VFe3Co (space group P21/m) / r2SCAN + spin-orbit coupling / orbital magnetic moment of vanadium with spins along the b axis -0.025 μ_B / orbital magnetic moment of cobalt with spins along the b axis 0.063 μ_B
MgHgO2 (space group R-3m), at 4 GPa / r2SCAN / calculated band-gap energy 2.21 eV
Sr2NiPdAl4 (space group Amm2) / r2SCAN / V/N 21.7 Å³ per atom
NaPuSn2Cl8 (space group P-1) / r2SCAN+rVV10 shifted to the HSE06 gap / long-wavelength index of refraction 1.84 / ε_inf 3.37 / index of refraction n for 589 nm light 1.87 / birefringence Δn at long wavelengths 0.053 / birefringence at 589 nm 0.058 / Abbe value 32
Sr2YSbO6 (space group P21/c), electrons / r2SCAN + spin-orbit coupling / S at carrier concentration 1e+18 cm⁻³ and T = 900 K -625 μV K⁻¹ / S at carrier concentration 1e+19 cm⁻³ and T = 900 K -429 μV K⁻¹ / S at carrier concentration 1e+20 cm⁻³ and T = 900 K -252 μV K⁻¹ / S at carrier concentration 1e+21 cm⁻³ and T = 900 K -115 μV K⁻¹
Pd2PtAg (space group R3m) / r2SCAN / electronic density of states N(EF) with SO coupling 1.08 per eV per atom
2H-WS2, point defect Cu_i, in the growth that favours it most / r2SCAN+rVV10 with HSE06 band edges / formation energy at the VBM for charge state +1 0.46 eV / formation energy at the VBM for charge state 0 1.96 eV / formation energy at the VBM for charge state -1 3.84 eV
Sr2ScO3F (space group P4/nmm), free holes / r2SCAN + spin-orbit coupling / S at carrier concentration 1e+18 cm⁻³ and T = 600 K 696 μV K⁻¹ / S at carrier concentration 1e+19 cm⁻³ and T = 600 K 498 μV K⁻¹ / S at carrier concentration 1e+20 cm⁻³ and T = 600 K 301 μV K⁻¹ / S at carrier concentration 1e+21 cm⁻³ and T = 600 K 128 μV K⁻¹
CaScCuTe3 (space group Cmcm) / r2SCAN (remark: without LO-TO splitting) / ω_max(Γ) 233 1/cm
Sc2MgRh (space group P4/mmm) / r2SCAN / mean Bader charge on scandium atoms 1.35 e / mean Bader charge on magnesium atoms -0.17 e / mean Bader charge on rhodium atoms -2.53 e
PbSnSb2O8 (space group C2/m) / PBEsol / average electron effective mass 0.83 m_0
Pb3O4 (space group P42/mbc) / r2SCAN / frequency of the most intense Raman mode 121 1/cm / percent area of the most intense Raman band 35 / scattering efficiency of the strongest Raman line 810 ×10⁻⁹ per cm per sr / sum of the scattering efficiencies of all Raman lines 2300 ×10⁻⁹ per cm per sr / average electronic dielectric constant 5.26
BaSiAs2 (space group I-42d), at 300 K / r2SCAN+rVV10 / κL along a in a single 100 nm grain 1.6 W m⁻¹ K⁻¹ / lattice thermal conductivity along the b axis within a single 100 nm grain 1.6 W m⁻¹ K⁻¹ / single-grain lattice thermal conductivity κl (c axis, 100 nm grain) 0.85 W m⁻¹ K⁻¹
YMnRuGe2 (space group I-4m2) / r2SCAN+SOC / calculated band-gap energy 0.00 eV
C8H9CuF8N4Sb (space group P4/nmm) / r2SCAN+rVV10 / V/N 10.1 Å³ per atom
Li2Sr2Ni15(10-11) surface (space group R-3m) / the study of adsorption in HSE06+D4 (starting from r2SCAN's structures) / hydrogen adsorption energy E_ads at the HSE06-D4 level -0.84 eV / CO adsorption energy (HSE06+D4) -2.03 eV / difference in adsorption energies (H minus CO) at the HSE06-D4 level 1.19 eV
CrZn2Al8 (space group C2/m) / r2SCAN / orbital-resolved DOS at EF for Cr 3d (eV⁻¹ per Cr atom) 0.73 / orbital-resolved DOS at EF for Zn 3d (eV⁻¹ per Zn atom) 0.015 / orbital-resolved DOS at EF for Al 3p (eV⁻¹ per Al atom) 0.24
anti-CdCl2-type Cs2O (space group R-3m), -1.5% biaxial strain in the (0001) plane / LDA (remark: without LO-TO splitting) / ω_max(Γ) 337 1/cm
ordered CdS0.4Te0.6 (space group R3m) / PET-OMat-S (machine-learned potential) / V/N 32.1 Å³ per atom
SrPdIO6 (space group C2) / r2SCAN / E_above_hull 11 meV atom⁻¹ / energy of cohesion 3.80 eV per atom / mass density 5.35 g cm⁻³ / DFT+SOC formation energy -1.105 eV per atom
MnPd6Au2 (space group C2/m) / r2SCAN / G 53.5 GPa / Young's modulus 145 GPa / Poisson ratio 0.36 / mass density 13 g cm⁻³ / bulk modulus of elasticity 168 GPa / universal anisotropy index (5G_V/GR + KV/KR − 6) 1.2
RbGdTe4 (space group P4/nbm) / r2SCAN+rVV10 / E_above_hull 0.0 meV atom⁻¹ / energy of cohesion 3.63 eV per atom / mass density 5.90 g cm⁻³ / DFT+SOC formation energy -1.100 eV per atom
Ca2Pd6Sn(0001) surface (space group P-3m1), 6.0 Å film / WC (remark: doubtful: it includes the strain energy of another functional's geometry) / surface energy γ 1.06 J/m2
NbPd2 (space group Immm) / r2SCAN / calculated band-gap energy 0.00 eV
V5Se2S6 (space group C2/m) / r2SCAN / electron effective mass along a direction 11° from the reciprocal axis c* 1.8 m_0 / electron effective mass me* along the b direction 2.7 m_0 / electron m* at 11° relative to the a axis 4.3 m_0
Yb2Sn (space group P63/mmc) / r2SCAN / lightness (L*) 78 / CIELAB a* -4 / b* (CIELAB color) -3 / C*ab 5
FeAs2(010) (Pnnm)/GaP(110) (F-43m) heterojunction / r2SCAN+rVV10 with HSE06 band edges / valence band discontinuity ΔEv (positive if higher in FeAs2) -0.38 eV / conduction band discontinuity ΔEc (positive if higher in FeAs2) -1.27 eV
HfGe3S2Se6 (space group Pm) / LDA / enthalpy of formation -0.45 eV per atom
Ag2AuTlTiTe4 (space group P-42m) / mBEEF (remark: doubtful) / direction-averaged hole mass mh (harmonic mean) 0.427 m_0
PbSnIBr3 (space group Cmcm) / r2SCAN+rVV10 / in-plane electron mass 0.27 m_0 / n-type DOS effective mass 2.1 m_0 / Nc at 300 K 7.6e+19 per cm³ / energy of the next conduction band above the lowest one 0.95 eV / mh* 2.0 m_0 / effective hole mass in the layer plane 2.1 m_0
Ag2SiSe3 (space group Imm2) / r2SCAN / V/N 24.7 Å³ per atom
CaLaCu (space group I4mm) / r2SCAN+rVV10 / Ca-site Vzz -0.44 ×10²¹ V/m² / asymmetry parameter of the electric field gradient at Ca 0.00 / absolute value of the nuclear quadrupole coupling constant of calcium 0.437 MHz / highest zero-field quadrupole resonance frequency of the Ca nuclei 0.094 MHz / La-site Vzz -6.56 ×10²¹ V/m² / asymmetry parameter of the electric field gradient at La 0.00